Simulation summary

| formula | space group | functional | result |
|---|---|---|---|
| rhombohedral SnFe6LiGe3 | R3m | DFT (PBE) | unit-cell volume (hexagonal axes) 453.2 Å³; number of atoms in the cell 33 |
| orthorhombic Cu2BaO3 | Cmmm | r2SCAN meta-GGA | unit-cell volume (Z = 2) 179.1 Å³ |